With DFT-PBE, we obtain for FeRu (No. 221) a conventional cell volume (2 atoms) of 25.94 Å³.
Calculations on cubic double perovskite WMgPb₂O₆ with DFT (r2SCAN) yield a unit-cell volume (Z = 4) of 506.4 Å³.
With PET-MAD-S 1.6 (machine-learned potential), we obtain for PdBa₂Ge (No. 38) a volume of the conventional unit cell of 256.8 Å³ and a number of atoms in the cell of 8.
Calculations on Ta3Nb4 (I4/mmm) with HISS+SOC yield a unit-cell volume of 251.6 Å³ and a number of formula units Z of 2.